First-principles data

Task: estimate the DFT-LDA result for rhombohedral PbCdSe2 in R-3m, No. 166.
Answer: lowest optical phonon frequency at Γ (imaginary shown as negative) 63.20 cm^-1

Task: estimate the DFT (r2SCAN) result for trigonal Tl3Bi3Te2Se4 in P-3m1, No. 164.
Answer: ΔEf -0.45 eV atom⁻¹

Q: What does PET-OMat-S+D3(BJ) (machine-learned potential) give for a sheet of CuInP2Se6 in P-31c (2 layers)?
A: The energy of cleavage is 0.28 J m⁻².

Q: What does DFT (r2SCAN) give for tetragonal HgBeTe2 in I-42d, No. 122?
A: The static relative permittivity is 15.1.

Task: estimate the DFT (PBE) result for the neutral Li interstitial in tetragonal HfZrTiGeO8 in I-4, No. 82 (vs. pure elements, 24 atoms/cell) (remark: doubtful: it includes the strain energy of another functional's geometry).
Answer: formation enthalpy 0.79 eV

Q: What does Boltzmann equation in r2SCAN give for Tl2Cu2ZrS4 in C2/m (temperature: 300)?
A: The orientation-averaged phonon thermal conductivity at room temperature from r²SCAN Boltzmann transport calculations is 0.87 W/m-K.

Q: What does r2SCAN+U give for K2Co2O5 in R-3m?
A: The calculated density is 3.19 g/cm3.

Q: What does GFN1-xTB (tight binding) give for SnSi7C8 in Pm (+6.75% shear strain between [010] and [001])?
A: The hole conductivity effective mass (directional harmonic mean) is 1.079 m_0, the strain energy is 16.76 meV/atom and the shear stress component is 6.901 GPa.